Calculations on TlMgBr3 in P6_3/mmc, no. 194 with r2SCAN yield a cell volume of 302.5 Å³, a number of formula units Z of 2 and a volume per atom of 30.25 Å³.

Calculations on rock-salt lutetium monosulfide in Fm-3m, no. 225 with PBE+D3(BJ) yield a cell volume (Z = 4) of 150.0 Å³.

With r2SCAN, we obtain for MgSiAs2 (magnesium silicon arsenide) in Cm, no. 8 a cell volume (16 atoms) of 376.1 Å³ and a volume per atom of 23.51 Å³.

With SevenNet-0 (machine-learned potential), we obtain for PdNi3SiGe3 in Pm, no. 6 a cell volume (Z = 1) of 112.1 Å³.

With LDA, we obtain for WReS2Te2 in Cm a cell volume (24 atoms) of 496.1 Å³ and a volume per atom of 20.67 Å³.

Calculations on GaAlSb2 in P3m1 with PBEsol yield a cell volume of 115.0 Å³ and a number of formula units Z of 1.

With r2SCAN, we obtain for Mg2GaNbO6 in R3 a cell volume (hexagonal axes) of 312.0 Å³, a number of formula units Z of 3 and a volume per atom of 10.40 Å³.

Calculations on ordered Ga0.5In0.5N in P3m1, no. 156 with revPBE yield a cell volume (4 atoms) of 56.79 Å³.

With PET-OMAD-S (machine-learned potential), we obtain for MgHgCdS3 in P3m1, no. 156 a cell volume (Z = 2) of 290.0 Å³.

Calculations on In3GaSe3S in P3m1, no. 156 with PET-MAD-S 1.6+D3(BJ) (machine-learned potential) yield a cell volume of 218.2 Å³ and a number of formula units Z of 1.

Calculations on PdCo2 in Immm with EAM (force field) yield a cell volume of 75.48 Å³ and a number of formula units Z of 2.

With MACE-MPA-0 (machine-learned potential), we obtain for AgCo in P-6m2 a cell volume of 29.46 Å³ and a number of formula units Z of 1.